rVV10 gives monoclinic C4H9Cl2F3O3PSeSb (P2_1/c, monoclinic) (remark: without LO-TO splitting) a highest zone-center phonon frequency of 3082 cm-1.

r2SCAN+rVV10 predicts that TaB2(0001) (P6/mmm) on a PtTe2(0001) (P-3m1) substrate has a work of separation of 2.19 J/m², a shortest distance across of 2.69 Å and a contact potential of 0.43 eV.

PET-OMAD-S+D3(BJ) (machine-learned potential) gives trigonal BeCd3SeTe3 (P3m1, trigonal) a lowest optical phonon at the zone centre (negative if imaginary) of 21.33 cm⁻¹, a mean lattice thermal conductivity at 300 K of 1.667 W/(m K), a lattice thermal conductivity across the c axis at 300 K of 2.070 W/(m K), a lattice thermal conductivity along the c axis at 300 K of 0.861 W/(m K) and a mean lattice thermal conductivity at 300 K with a single isotope of each element of 1.710 W/(m K).

r2SCAN predicts that P at the S position (P(S)) (site 2 of 3) in hexagonal La3CuGeS7 (P6_3, hexagonal) (1 of 14 replaced) has a substitution energy of 2.8 eV.

HSE06 predicts that rhombohedral ZrNbMoP3 (R3, rhombohedral) (same cell size and shape as TaNbMoP3) has a lowest optical phonon at the zone centre (negative if imaginary) of 199.1 cm⁻¹.

r2SCAN+U predicts that fairfieldite (Ca2Mn(PO4)2·2H2O) has an electron density of states mass of 0.50 m_e, an effective density of conduction states at 300 K of 8.8e+18 per cm³, a distance to the next conduction band of its spin of 0.42 eV, a hole density of states mass of 21 m_e, an effective density of valence states at 300 K of 2.4e+21 per cm³ and a distance to the next valence band of its spin of 0.28 eV.

r2SCAN+U+rVV10 predicts that trigonal KMn2SnBr8 (P-3, trigonal) has a net magnetic moment of 0.8 μB/atom.

PBEsol predicts that tetragonal CdSnSe2 (P4/mmm, tetragonal) has a lowest optical phonon at the zone centre (negative if imaginary) of 40.62 cm⁻¹.

r2SCAN+D3(BJ) gives CAtN (R3m) (remark: doubtful) a hole mass (harmonic mean over directions) of 1.268 m_e.

r2SCAN+rVV10 predicts that C12H10F3N3O (P-1) has an electron density of states mass of 13 m_e, an effective density of conduction states at 300 K of 1.2e+21 per cm³, a distance to the next conduction band of 0.03 eV, a hole mass of 35 m_e, a hole density of states mass of 16 m_e and an effective density of valence states at 300 K of 1.7e+21 per cm³.

r2SCAN+rVV10 predicts that monoclinic Ag2CdSnTe3S(1 1 -1) surface (Cm, monoclinic) (outermost layer Ag, subsurface Te, from the bulk band edges) has a surface ionization energy of 5.5 eV.

r2SCAN+U predicts that triclinic BaV3O8 (P-1, triclinic) has an elastic constant (C44) of 37.4 GPa, an elastic constant (C55) of 41.3 GPa, an elastic constant (C66) of 51.8 GPa, an elastic constant (C14) of -24.3 GPa, an elastic constant (C15) of -6.6 GPa and an elastic constant (C16) of 0.1 GPa.

r2SCAN with HSE06 band edges gives a Sb-site vacancy (V(Sb)) in trigonal LaPdSbO6 (P312, trigonal) (host decomposition products as atomic reservoirs) a formation energy with Fermi level at valence band top (charge +2) of 4.11 eV and a formation energy with Fermi level at valence band top (charge -2) of 11.20 eV.

LDA gives Zr substituting for In (6-fold site) in Pt2In3 (P-3m1) (1 in 18) a density of states within about 0.4 eV of the Fermi level of 0.302 states/eV per atom.

PET-OMAD-S (machine-learned potential) predicts that OsAl2 (I4/mmm) has a volume of 14 Å³/atom.

PBEsol gives VMn2Si (Fm-3m) (at 7.5 GPa) a lowest optical phonon at the zone centre (negative if imaginary) of 255.1 cm⁻¹.

r2SCAN gives monoclinic LaNb3O9 (P2_1/m, monoclinic) a mean electronic permittivity of 5.53.

r2SCAN predicts that orthorhombic Ti2PdAu2 (Cmcm, orthorhombic) has a resistivity times mean free path along worst axis of 27.3 ×10⁻¹⁶ Ω m².

r2SCAN gives orthorhombic ScCrSi (Pnma, orthorhombic) an electrons per atom (filled shells, Sc 3d) of 1.9, a band centre from the Fermi level (filled shells, Sc 3d) of -1.97 eV, an electrons per atom (filled shells, Cr 3d) of 5.0, a band centre from the Fermi level (filled shells, Cr 3d) of -2.11 eV, an electrons per atom (filled shells, Si 3p) of 3.4 and a band centre from the Fermi level (filled shells, Si 3p) of -2.78 eV.

r2SCAN gives monoclinic Cu3AuAg8 (C2/m, monoclinic) a volume of 16 Å³/atom.

r2SCAN+U predicts that a configurationally random alloy of NixFe1−xWO4 (x = 0.75) (P2/c, monoclinic) has a mixing energy of 1.3 meV/atom, an interaction parameter of 0.041 eV per shared site, a net spin moment of 0.00 μB/atom, a density of 7.81 g/cm³ and a volume above Vegard's law of -0.1 %.

r2SCAN0 predicts that rhombohedral ordered Sc0.625Al0.375N (R-3m, rhombohedral) has a computed smallest direct gap of 3.768 eV.

r2SCAN+rVV10 gives trigonal RbY21Ni14Si14Cl14 (P-3, trigonal) a net magnetic moment of 0.0 μB/atom.

r2SCAN predicts that trigonal SrIrTeO6 (P312, trigonal) (remark: without LO-TO splitting) has a highest zone-center phonon frequency of 676 cm-1.

r2SCAN gives trigonal K2Ca2Ge2O7 (P-31m, trigonal) a mean Bader charge (K) of 0.85 e, a mean Bader charge (Ca) of 1.60 e, a mean Bader charge (Ge) of 2.42 e and a mean Bader charge (O) of -1.39 e.

r2SCAN gives Ga22O5Se23 (Cm) a formation energy of -0.9 eV/atom.

HSE06 gives antisite Ga on the Bi sublattice (Ga(Bi)) in cubic Bi3Ga5O12 (Ia-3d, cubic) (remark: further charges may be stable) a transition level above valence band (0/-2) of 3.23 eV and a transition level below conduction band (0/-2) of 1.18 eV.

r2SCAN+U shifted to the HSE06 gap gives orthorhombic ZnNiPt2O6 (Cmmm, orthorhombic) a refractive index at long wavelengths of 2.65, an electronic permittivity of 7.00, a refractive index at 589 nm of 2.83, a birefringence at long wavelengths of 0.107, a birefringence at 589 nm of 0.157 and a Abbe number of 10.

r2SCAN+rVV10 with HSE06 band edges predicts that antisite Te on the Al sublattice (Te(Al)) in tetragonal BaAl2Te4 (P4/nbm, tetragonal) (2d site at (0.75, 0.25, 0.5)) has a zero phonon line (hole capture at charge 0) of 1.13 eV, a relaxation energy (hole capture at charge 0) of 0.49 eV, a mean phonon energy (hole capture at charge 0) of 14 meV, a lower bound on the Huang Rhys factor (hole capture at charge 0) of 35.5, a classical barrier to nonradiative capture (hole capture at charge 0) of 0.21 eV and an emission peak if radiative (hole capture at charge 0) of 0.64 eV.

r2SCAN+SOC gives tetragonal Na2RaP2 (I4/mmm, tetragonal) a valence spin splitting of 0.00 meV, a valence spin splitting coefficient α of 0.00 eV Å, a conduction spin splitting of 0.00 meV and a conduction spin splitting coefficient α of 0.00 eV Å.

r2SCAN gives amorphous Ta62Nb23B8Pd7 (remark: a learned potential made the glass) a density of 13.6 g/cm³.

r2SCAN predicts that a neutral O-site vacancy (V(O)) in trigonal Ca4Ta2O9 (P-3c1, trigonal) (Wyckoff 6f, x = 0.26, y = 0, z = 0.25, oxygen-rich growth conditions) has a unrelaxed formation energy of 6.42 eV and a change of net moment of 0.0 μB.